Computed values

We ran PET-OMAD-S (machine-learned potential) on Zn2NbHf [No. 225] and found that its volume of the unit cell is 263.2 Å³, its number of formula units Z is 4 and its volume per atom is 16.45 Å³.
When S [I4/mmm] is calculated with rev-vdW-DF2, the volume of the unit cell (4 atoms) is 88.84 Å³.
When HfMoSe2Te2 [P3m1] is calculated with LDA, the volume of the unit cell (6 atoms) is 139.1 Å³.
When Pt2AuGe4 [C2/m] is calculated with r2SCAN, the volume of the unit cell (Z = 2) is 258.4 Å³.
When ZnNaSeH [No. 166] is calculated with PET-OMat-S+D3(BJ) (machine-learned potential), the volume of the unit cell (hexagonal axes) is 425.7 Å³ and the number of formula units Z is 6.
We ran r²SCANh on TeSeO4 [No. 46] and found that its volume of the unit cell (24 atoms) is 376.1 Å³.
We ran r2SCAN on YVB4 [Pbam] and found that its volume of the unit cell (Z = 4) is 240.0 Å³.
We ran r2SCAN on Zr2Hf3 [No. 63] and found that its volume of the unit cell is 456.2 Å³ and its number of formula units Z is 4.
We ran PET-MAD-S 1.6 (machine-learned potential) on BeCaSi2As4 [No. 82] and found that its volume of the unit cell (Z = 2) is 365.3 Å³.
We ran r²SCAN+rVV10 on Ge2SnS3Se3 [No. 156] and found that its volume of the unit cell (Z = 1) is 202.4 Å³.
We ran r2SCAN on Zn4Rh [No. 87] and found that its volume of the unit cell (10 atoms) is 136.1 Å³.
When Hg2CdMgSe4 [No. 25] is calculated with PET-OMAD-S (machine-learned potential), the volume of the unit cell is 223.6 Å³ and the number of formula units Z is 1.
We ran PBEsol on Cs6OBr4 [No. 167] and found that its volume of the unit cell (hexagonal axes) is 2745 Å³ and its number of formula units Z is 6.
We ran PET-MAD-S 1.6 (machine-learned potential) on potassium aluminum molybdate [No. 164] and found that its volume of the unit cell (Z = 1) is 188.6 Å³ and its volume per atom is 15.72 Å³.
When Mo2AuC [R-3m] is calculated with MACE-MPA-0 (machine-learned potential), the volume of the unit cell (hexagonal axes, Z = 3) is 166.5 Å³.
We ran PET-OMat-S (machine-learned potential) on RhSc [No. 123] and found that its volume of the unit cell (Z = 1) is 33.77 Å³.
We ran EAM (force field) on AlCu2Mo [No. 216] and found that its volume of the unit cell is 227.7 Å³ and its number of formula units Z is 4.
We ran rVV10 on SnMgO2 [No. 99] and found that its volume of the unit cell (4 atoms) is 72.44 Å³.
We ran r2SCAN on AlGaCu2O2Se2 [No. 5] and found that its volume of the unit cell is 256.9 Å³, its number of formula units Z is 2 and its volume per atom is 16.05 Å³.
When silicon carbide [No. 194] is calculated with GFN1-xTB (tight binding), the volume of the unit cell is 93.36 Å³ and the number of atoms in the cell is 8.
We ran PBEsol on PbSb2O6-type strontium metaantimonate and found that its volume of the unit cell (Z = 1) is 130.1 Å³.
We ran HSE06 on InGaBP3 [P63mc] and found that its volume of the unit cell (12 atoms) is 227.6 Å³.
When In2CaC2 [No. 10] is calculated with WC, the volume of the unit cell (5 atoms) is 89.75 Å³ and the volume per atom is 17.95 Å³.
When NbIrTiAl [F-43m] is calculated with PET-OMat-S (machine-learned potential) (remark: not the ground state), the volume of the unit cell is 255.2 Å³ and the number of atoms in the cell is 16.
We ran r²SCAN+rVV10 on Zn2Si5O12 [No. 5] and found that its volume of the unit cell (38 atoms) is 511.1 Å³.
We ran r2SCAN on AuCoMn2 [No. 129] and found that its volume of the unit cell (8 atoms) is 112.7 Å³ and its volume per atom is 14.09 Å³.
We ran MACE-MPA-0 (machine-learned potential) on NiFe [P4mm] and found that its volume of the unit cell (Z = 3) is 68.73 Å³ and its volume per atom is 11.46 Å³.
When Hg3SSe2 [No. 156] is calculated with SOGGA, the volume of the unit cell is 329.7 Å³ and the number of atoms in the cell is 12.
When PbS [Cmcm] is calculated with optB86b-vdW, the volume of the unit cell (8 atoms) is 207.1 Å³.
When NiScP [No. 216] is calculated with r2SCAN, the volume of the unit cell (12 atoms) is 180.9 Å³.
When Mg5ZnO6 [P2/m] is calculated with r2SCAN, the volume of the unit cell is 111.9 Å³ and the number of formula units Z is 1.
When TiAg15 [P4/mmm] is calculated with r2SCAN, the volume of the unit cell (Z = 1) is 277.1 Å³.